Computed values

AgMoHf2 in P4/mmm; r²SCAN+SOC; unit cell volume: 75.69 Å³; number of atoms in the cell: 4
In3Pd in Pnma; r2SCAN meta-GGA; cell volume V (Z = 4): 345.6 Å³
Hf3LiTe6 in P-3m1; optB86b-vdW; unit cell volume: 276.3 Å³; number of formula units Z: 1
CaAg2O4 in I41/a; optPBE-vdW; unit cell volume: 368.2 Å³; number of formula units Z: 4
Si2Ge3C in P3m1; MACE-MPA-0 (machine-learned potential); unit cell volume: 111.0 Å³; number of atoms in the cell: 6
SnPSe3 in P21/c; DFT (PBE); volume of the conventional unit cell (Z = 4): 544.6 Å³; volume per atom: 27.23 Å³
Co4CaO8 in R-3m; DFT (PBEsol); conventional cell volume (hexagonal axes, 39 atoms): 436.6 Å³
Cu2S3O12 in R-3; r2SCAN meta-GGA; unit cell volume (hexagonal axes): 1238 Å³; number of formula units Z: 6; volume per atom: 12.14 Å³